{"formula": "Sc2Cu3Ga", "sg": "Fmmm", "xc": "r2SCAN", "partial DOS of Sc 3d states at E_F per eV and Sc atom": 0.86, "partial DOS of Cu 3d states at E_F per eV and Cu atom": 0.10, "partial DOS of Ga 4s states at E_F per eV and Ga atom": 0.031, "partial DOS of Ga 4p states at E_F per eV and Ga atom": 0.65}